Calculated properties

r2SCAN predicts that TiIr (P4/mmm) has a cell volume V (2 atoms) of 29.72 Å³.
PBEsol predicts that trigonal SrGe₂ (P3̄m1) has a unit cell volume (Z = 1) of 74.37 Å³ and a volume per atom of 24.79 Å³.
SevenNet-0 (machine-learned potential) gives monoclinic Co₂Ni₂AgAl₅ (P2/m) a volume of the conventional unit cell (Z = 1) of 127.9 Å³.
PBE predicts that hexagonal Mg₂MoN₂F (P6̄m2) has a unit-cell volume (Z = 1) of 69.74 Å³ and a volume per atom of 11.62 Å³.
r2SCAN+rVV10 gives Cu2HgSiS4 (Pmn21) a cell volume V (16 atoms) of 303.4 Å³.
r2SCAN+rVV10 predicts that MgIn2Te4 (I-42m) has a unit cell volume (Z = 2) of 491.0 Å³.
r2SCAN+rVV10 gives monoclinic CsInTe₂ (C2/c) a conventional cell volume (16 atoms) of 689.1 Å³ and a volume per atom of 43.07 Å³.
PET-OMat-S (machine-learned potential) predicts that orthorhombic Mg₁₄AlGa (Amm2) has a unit cell volume of 701.4 Å³, a number of formula units Z of 2 and a volume per atom of 21.92 Å³.
PBEsol predicts that TaVO5 (P2/m) has a cell volume V (Z = 2) of 169.5 Å³ and a volume per atom of 12.10 Å³.
r2SCAN predicts that tetragonal Ti₃Zn₂Ga (P4/mmm) has a volume of the conventional unit cell (6 atoms) of 91.53 Å³.
PBEsol predicts that rhombohedral BaCuZnIn (R3m) has a conventional cell volume (hexagonal axes, Z = 3) of 302.4 Å³ and a volume per atom of 25.20 Å³.
r2SCAN-L predicts that tetragonal ZrIn₂Ga (I4/mmm) has a unit cell volume of 166.5 Å³ and a number of formula units Z of 2.
PBEsol gives orthorhombic TaWCN (Pmm2) a cell volume V (Z = 2) of 83.97 Å³.
r2SCAN+rVV10 gives CsNaAg2Te2 (P-3m1) a conventional cell volume of 181.6 Å³ and a number of formula units Z of 1.
r2SCAN+rVV10 predicts that trigonal BaCa₂Cl₆ (P3̄1m) has a cell volume (Z = 1) of 279.0 Å³.
r2SCAN+U+rVV10 predicts that monoclinic AgFe₂Cl₆ (C2) has a cell volume (36 atoms) of 903.6 Å³ and a volume per atom of 25.10 Å³.
r2SCAN+rVV10 gives monoclinic Na₃CrV₂Te₆ (C2/m) a cell volume V (24 atoms) of 619.4 Å³ and a volume per atom of 25.81 Å³.
MACE-MPA-0 (machine-learned potential) predicts that CoPtCu10 (C2/m) has a unit cell volume of 295.8 Å³, a number of atoms in the cell of 24 and a volume per atom of 12.33 Å³.
SevenNet-0 (machine-learned potential) gives monoclinic Hf₂ZrGeO₈ (P2/m) a volume of the unit cell (Z = 1) of 145.2 Å³.
LDA predicts that tetragonal SrCoCuGa₂ (P4/mmm) has a unit-cell volume (5 atoms) of 91.80 Å³.
SevenNet-l3i5+D3(BJ) (machine-learned potential) predicts that trigonal RbK₂Cl₃ (P3̄m1) has a cell volume V (6 atoms) of 193.9 Å³.
r2SCAN+rVV10 predicts that tetragonal KNa₂Li₂Bi₄ (I4/mmm) has a conventional cell volume (18 atoms) of 479.0 Å³ and a volume per atom of 26.61 Å³.
PBEsol gives monoclinic Al₅InAs₆ (Cm) a unit cell volume (24 atoms) of 569.0 Å³.
r2SCAN predicts that rhombohedral Ge₃Si₅ (R3m) has a cell volume (hexagonal axes, 24 atoms) of 505.2 Å³.